DFT results

We ran r2SCAN+U on Rb₂LiCoF₆ [P-3m1] (temperature: 300) and found that its lattice thermal conductivity along the most conductive direction at room temperature (BTE, r2SCAN+U) is 2.43 W/mK, its average lattice thermal conductivity of the isotopically pure crystal at room temperature (BTE, r2SCAN+U) is 1.61 W/mK, its mean fractional phonon linewidth ⟨Γ/ω⟩ at room temperature from r²SCAN+U is 4.3 %, its off-diagonal share of the phonon thermal conductivity at room temperature (Hubbard-corrected r2SCAN) is 14 %, its four-phonon contribution to the total scattering rate of heat-carrying phonons at room temperature (BTE, r2SCAN+U) is 28 % and its MFP above which phonons contribute half of κL at room temperature from the Boltzmann transport equation with r²SCAN+U is 4.9 nm.